Computed values

sX-LDA predicts that antifluorite magnesium silicide has a theoretical VBM–CBM gap of 0.29 eV. As measured, Mg2Si (Fm-3m) has a band gap of 0.77 eV (antifluorite, 0 K, indirect).

r²SCAN with HSE06 band edges predicts that Cl on the O site (ClO) in Hf3O3N2 [Cmcm] (on the 8f position with (x, y, z) = (0, 0.04, 0.12)) has a number of unpaired electrons (q = +1) of 0.00, a number of unpaired electrons (q = 0) of 1 and a number of unpaired electrons (q = -1) of 0.00.

PET-OMat-S (machine-learned potential) gives wolframite-type ScTaO4 [P2/c] (-1% uniaxial strain along [010]) a volume of 11.9 A^3/atom.

r²SCAN+U predicts that Mg3VO4 [Pm-3m] has a magnetic moment per atom of 0.00 μB/atom.

r²SCAN+rVV10 gives In7Te10 [R32] a mean Bader atomic volume of indium of 24.0 Å^3 and a mean Bader atomic volume of tellurium of 44.7 Å^3.

r2SCAN predicts that bismuth copper oxysulfide [C222_1] has a rigidity modulus of 13.9 GPa, a modulus of elasticity of 38.7 GPa, a transverse contraction ratio of 0.39, a volumetric mass density of 6.94 g/cm³, a B of 58.4 GPa and a Ranganathan–Ostoja-Starzewski anisotropy index of 17.

r²SCAN+rVV10 predicts that the Nb3Te4 (10-10)/Te (10-10) interface (remark: this method failed a lab check: work of separation) has an interfacial work of separation of 1.05 J m-2.

r²SCAN+rVV10 shifted to the HSE06 gap gives Ba2Cu2ThTe5 [C2/m] a RI (long-wavelength limit) of 2.96, an ion-clamped dielectric constant of 8.76, a refractive index at 589 nm of 3.49, a long-wavelength birefringence of 0.177, a birefringence Δn at 589 nm of 0.470 and a photon energy at which the direct absorption coefficient reaches 1 μm⁻¹ of 1.03 eV.